crystal, space group, theory, result
UH2(BH4), "P-3m1, no. 164", GGA-PBE, unit-cell volume 151.2 Å³; number of formula units Z 2
PtNiSi, "P4/nmm, no. 129", HSE, cell volume 75.10 Å³; number of atoms in the cell 6
B2PAs, "P-4m2, no. 115", GFN1-xTB (tight binding), unit-cell volume 50.13 Å³; number of formula units Z 1; volume per atom 12.53 Å³
BaSn2O3, "C2/c, no. 15", SevenNet-l3i5 (machine-learned potential), conventional cell volume 535.3 Å³; number of atoms in the cell 24; volume per atom 22.30 Å³
RbAcHgSe3, P21/m, r²SCAN+rVV10, volume of the conventional unit cell (Z = 2) 377.2 Å³; volume per atom 31.43 Å³
Mg3Zn5Ge4, "P-43m, no. 215", HSE, unit cell volume 231.4 Å³; number of formula units Z 1
Au6InSb, "P-6m2, no. 187", MS1, unit cell volume (Z = 1) 146.7 Å³
Pt5PdCo5Ni, "Cm, no. 8", EAM (force field), volume of the unit cell 308.7 Å³; number of formula units Z 2; volume per atom 12.86 Å³
SrMgH4, "Cmc21, no. 36", r²SCAN, unit-cell volume (24 atoms) 296.6 Å³; volume per atom 12.36 Å³
Cs2AgBSe4, Pc, r²SCAN+rVV10, cell volume 534.1 Å³; number of atoms in the cell 16
hafnium ditelluride (HfTe2), "P-3m1, no. 164", LDA, cell volume 82.94 Å³; number of formula units Z 1; volume per atom 27.65 Å³
In3Ga2P2As3, R3m, SevenNet-0 (machine-learned potential), cell volume V (hexagonal axes) 777.9 Å³; number of formula units Z 3; volume per atom 25.93 Å³